DFT results

With r2SCAN meta-GGA, we obtain for LaCoGe3 (space group I4mm) an energy of formation of -0.57 eV per atom.

With r2SCAN+rVV10, we obtain for Pb5Bi2Te8 (space group P-3m1) a volume of 34.4 Å³ per atom.

Calculations on the 193Ir Mössbauer parameters of Ti5RuIr4 (space group P4/mmm) with r2SCAN meta-GGA yield a mean isomer shift against Ir metal of 1.44 mm/s.

With r2SCAN meta-GGA, we obtain for Sr2IrZn6 (space group P-3m1) a plasma frequency of 4.22 eV, a rms Fermi velocity of 5.76 ×10⁵ m/s, a resistivity times mean free path of 16.7 ×10⁻¹⁶ Ω m², a lowest plasma frequency of 4.13 eV, a highest plasma frequency of 4.41 eV and a resistivity times mean free path along best axis of 15.8 ×10⁻¹⁶ Ω m².

Calculations on Mn2TiV3(PO4)6 (space group P1) with HSE06 hybrid DFT yield a calculated least direct gap of 1.79 eV.

With r2SCAN+rVV10, we obtain for C13H12Cl3N3Zn (space group P-1) a calculated band gap of 1.90 eV.

Calculations on Rb2Ba2O3 (space group R-3m) with r2SCAN meta-GGA yield a bulk modulus of 15 GPa.

Calculations on GeOCl2 (space group Pnna) with HSE06 hybrid DFT yield a calculated band gap of 5.62 eV.